crystal; space group; case; theory; remark; result
Y2AuGe; P21/m; -; r2SCAN; -; enthalpy of formation -1.0 eV/atom
HfO2(010) [Pbca] covered by orthorhombic BiVO4(010); -; -; r2SCAN+rVV10; -; "interfacial work of separation 2.10 J m⁻²; minimum interfacial distance 2.12 Å; potential step due to the interface dipole -0.0931 eV"
C4H8Cl2O2Sn; P2_1/c, #14; -; r2SCAN+rVV10; -; "occupation n_2p per C atom 3.0; centre of gravity of the occupied C 2p states with respect to the top of the valence band -3.80 eV; occupation n_2p per O atom 4.7; centre of gravity of the occupied O 2p states with respect to the top of the valence band -2.99 eV; occupation n_3p per Cl atom 5.3; centre of gravity of the occupied Cl 3p states with respect to the top of the valence band -1.36 eV"
K4 Mo2 O12 Tl1 V1; P-1, #2; -; r2SCAN; -; enthalpy of formation -2.1 eV/atom
C12H8I4N2O2Ru; P-1; -; r2SCAN+rVV10; -; "ΔE_hull 183 meV/atom; cohesive energy 4.97 eV/atom; density 2.97 g/cc; ΔEf with SOC -0.179 eV/atom"
Se5 Zr1; Cmcm, #63; electrons as charge carriers; HSE06+SOC; -; "max. power factor/τ (T = 300 K) 15 ×10¹⁰ W/(m K² s); max. power factor/τ (T = 600 K) 43 ×10¹⁰ W/(m K² s); max. power factor/τ (T = 900 K) 71 ×10¹⁰ W/(m K² s)"
Cs1 Hg1 Li1 Te2; I-4m2, #119; N_Te center; DD-RSH-CAM; -; "donor level (+/0) above Ev 0.14 eV; donor level (+/0) below Ec 1.82 eV; acceptor level (0/-) above Ev 1.62 eV; acceptor level (0/-) below Ec 0.34 eV"
beta-tungsten diphosphide; -; -; r2SCAN; -; ħω_max 68 meV
BiTeI/Cu2WS4 bilayer; -; -; r2SCAN+rVV10; -; "binding energy between the layers 10.6 meV/Å^2; interface spacing 3.45 Å; interface dipole barrier -0.0275 eV"
cubic Pd(110) covered by orthorhombic ZrGe2(010), coincidence cell 2; -; -; r2SCAN+rVV10; -; "interfacial work of separation 4.47 J m⁻²; minimum interfacial distance 2.43 Å; work function difference (ZrGe2 minus Pd) -1.20 eV"
Ba2BiInSe5; Cmc21; electrons; HSE06+SOC; -; "Seebeck coefficient (1e+18 cm⁻³ doping, 900 K) -633 uV/K; Seebeck coefficient (1e+19 cm⁻³ doping, 900 K) -435 uV/K; Seebeck coefficient (1e+20 cm⁻³ doping, 900 K) -238 uV/K; Seebeck coefficient (1e+21 cm⁻³ doping, 900 K) -61 uV/K"
disodium tetrachloropalladate; P4/ncc, #130; (101) face, Cl termination above Cl, from the bulk band edges; r2SCAN; -; surface ionization potential (IP) 6.3 eV
Be1 S5 Zn4; I-4m2, #119; (100) face, Be1 S5 Zn4 termination above Be1 S5 Zn4; r2SCAN; -; tensile surface stress τ averaged over in-plane directions 0.3 N/m
Ba2 Sb2 Sr1; P-3m1, #164; -; HSE06; doubtful: it includes the strain energy of another functional's geometry; enthalpy of formation -1.2 eV/atom
Rh1 Sr1 Ti1; P4/nmm, #129; -; r2SCAN; -; "partial DOS of Sr 4d states at EF per eV and Sr atom 0.63; partial DOS of Ti 3d states at EF per eV and Ti atom 1.59; partial DOS of Rh 4d states at EF per eV and Rh atom 0.26"
wurtzite zinc monoxide; -; C_i migration, 2+ charge state; r2SCAN; -; "E_mig within the (0 0 1) plane 1.04 eV; Em (3D, upper bound) 1.22 eV"
Al1 La3 S6; Cmc2_1, #36; (131) face; r2SCAN; -; surface energy σ 0.6 J m⁻²
La4 Pd4 Sr1; I4/m, #87; -; r2SCAN; -; elastic tensor component C16 5.5 GPa
amorphous Hf74Mg19Al7 oxynitride with 48% N; -; -; r2SCAN+rVV10; a learned potential made the glass; "Cahill–Pohl κ_min at 300 K 0.95 W/(m·K); Cahill–Pohl κ_min in the high-temperature limit 1.1 W/(m·K); vL 5.08 km s⁻¹; transverse sound velocity 2.69 km s⁻¹"
Ag5 Au2; C2/m, #12; under biaxial strain of -2% in the (100) plane; EAM (force field); -; "strain energy per atom 5.797 meV/atom; average in-plane normal stress (+ tensile, − compressive) -2.813 GPa"
Al1 Bi2 Ga1; Pmm2, #25; under biaxial strain of -3% in the (001) plane; r2SCANh; -; calculated direct gap Eg,dir 0.183 eV
C5H12ClNO2; P2_1, #4; -; r2SCAN+rVV10 shifted to the HSE06 gap; -; "E_onset (direct absorption, α = 1/μm) 6.75 eV; calculated absorption onset relative to the band gap 0.10 eV; E_onset (direct absorption, α = 10/μm) 8.05 eV; 589 nm absorption coefficient due to k-conserving transitions 0.00 per μm; ideal solar conversion efficiency of a 0.5 micron thick PV cell without phonon-assisted absorption 0.0 %"
Sc5Al; Cmmm; (110) surface, ending in half a plane of Sc over Sc and Sc; r2SCAN; -; vertical relaxation of surface scandium (negative towards the centre of the slab) -0.13 Å
Bi2 Eu1 I1 O4; P4/mmm, #123; -; r2SCAN shifted to the HSE06 gap; -; "calculated absorption onset relative to the band gap 0.07 eV; E_onset (direct absorption, α = 10/μm) 3.66 eV; 589 nm absorption coefficient due to k-conserving transitions 0.00 per μm; ideal solar conversion efficiency of a 0.5 micron thick PV cell without phonon-assisted absorption 12.7 %"
Mg3 Se1 Te3 Zn1; Cm, #8; -; HSE06; -; "lattice constant a 14.69 Å; lattice parameter b 4.422 Å; lattice parameter c 7.664 Å; density 4.061 g/cc; average distance from each atom to its closest neighbor 2.644 Å; lattice angle β of the conventional cell 99.75 degrees"
Ga1 Pt2 Sr1 Zn1; I-4m2, #119; -; r2SCAN; -; "free-carrier plasma frequency 5.52 eV; root mean square (RMS) electron velocity on the Fermi surface 7.57 ×10⁵ m/s; product of resistivity and mean free path 13.1 ×10⁻¹⁶ Ω m²; lowest free-carrier plasma energy 5.11 eV; maximum Drude plasma frequency 5.71 eV; resistivity × MFP along the best axis 12.1 ×10⁻¹⁶ Ω m²"
half-Heusler niobium iron antimonide; -; (110) face, spin-restricted; r2SCAN; -; electron work function 4.1 eV
Cl6 Mg1 Na1 Np1; P-31c, #163; -; r2SCAN+U; -; enthalpy of formation -2.2 eV/atom
BaTaV2O8; P1; -; r2SCAN+U and HSE06; signs depend on the cell's orientation; "e31 -0.04 C m⁻²; e32 -0.09 C m⁻²; e33 -0.25 C m⁻²; e34 -0.06 C m⁻²; e35 -0.04 C m⁻²; e36 0.04 C m⁻²"
Al3 Au1 Ti2; R-3m, #166; -; r2SCAN; -; "absorptive part of the interband relative permittivity at 0.5 eV 54; absorptive part of the interband relative permittivity at 0.75 eV 40; absorptive part of the interband relative permittivity at 1 eV 31; absorptive part of the interband relative permittivity at 1.25 eV 26; absorptive part of the interband relative permittivity at 1.5 eV 23; absorptive part of the interband relative permittivity at 2 eV 21"
Mg3 Se1 Te4 Zn2; R3m, #160; -; PBEsol; -; frequency of the lowest Γ-point optical mode (negative values denote imaginary frequencies) 23.63 1/cm
Mn8 Se1 Te7; P3m1, #156; -; PET-OMat-S (machine-learned potential); not the ground state; volume 32 Å³ per atom